Simulation summary

formula	symmetry	functional	remark	result
calcium platinum silicide (CaPt4Si4)	I422	GGA-PBE	-	cell volume V (Z = 2) 332.1 Å³
strontium lanthanum tantalum oxide (Sr2LaTaO6)	R-3	r²SCAN-L	-	conventional cell volume (hexagonal axes) 458.5 Å³; number of formula units Z 3
MnCr2O8	P-3	r²SCAN+rVV10	-	conventional cell volume 141.5 Å³; number of formula units Z 1
Ta-Cu-Co-Al compound TaCu2Co3Al3	Amm2	r²SCAN	-	unit cell volume (Z = 2) 229.6 Å³
ThOS (thorium oxide sulfide)	P4/nmm	HSE	-	cell volume V (Z = 2) 105.8 Å³
Ba-Ca-Zn compound BaCaZn	P-3m1	r²SCAN	-	unit-cell volume 246.5 Å³; number of formula units Z 2; volume per atom 41.09 Å³
palladium silicide (PdSi2)	Fm-3m	r²SCAN	-	unit-cell volume (Z = 4) 192.0 Å³
Ca(BH4)2	C2	r²SCAN	-	conventional cell volume 199.5 Å³; number of atoms in the cell 22
VMn2AlO6	R3	MACE-MPA-0 (machine-learned potential)	not the ground state	conventional cell volume (hexagonal axes, 30 atoms) 313.5 Å³
Mg4SnGeSi2N8	P1	MACE-MPA-0 (machine-learned potential)	-	unit-cell volume (16 atoms) 193.1 Å³
cesium aluminum silicide (CsAlSi)	P-6m2	GAM	-	unit cell volume 99.23 Å³; number of formula units Z 1
Y2ScIrAl3Sn2	Amm2	r²SCAN	-	volume of the unit cell (18 atoms) 379.0 Å³
HgCd4Se2Te3	R3m	Stillinger-Weber (force field)	-	conventional cell volume (hexagonal axes) 940.3 Å³; number of atoms in the cell 30; volume per atom 31.34 Å³
Fe-Pt-Pd-Ni compound FePtPdNi	Pmmm	SevenNet-0 (machine-learned potential)	-	cell volume (4 atoms) 54.20 Å³
Ni-Cu-Sn compound NiCuSn2	Pnnm	SevenNet-0 (machine-learned potential)	-	cell volume (8 atoms) 146.9 Å³
VWSn	I4/mmm	r²SCAN	-	unit-cell volume (12 atoms) 215.2 Å³
Sc3GeTe2	Fddd	GGA-PBEsol	-	unit cell volume (Z = 16) 2218 Å³
USn	P63/mmc	HSE	-	unit cell volume 118.5 Å³; number of formula units Z 2; volume per atom 29.63 Å³
calcium iridium aluminum arsenide (CaIrAl4As2)	R-3m	r²SCAN	-	unit cell volume (hexagonal axes, 24 atoms) 481.9 Å³
Ag5PS4Cl2	Amm2	GGA-PBE	-	unit cell volume 531.5 Å³; number of formula units Z 2; volume per atom 22.15 Å³
indium gallium selenide (InGaSe2)	P6_3mc	vdW-DF-cx	-	cell volume 217.1 Å³; number of formula units Z 2
Hf3Ti2C2N3	Imm2	GGA-PBEsol	-	unit cell volume (20 atoms) 218.7 Å³; volume per atom 10.94 Å³
Na-Pd compound Na3Pd	Fm-3m	r²SCAN	-	unit cell volume 365.0 Å³; number of atoms in the cell 16; volume per atom 22.81 Å³
rock salt titanium(II) oxide	-	r²SCAN	-	unit cell volume (Z = 4) 77.73 Å³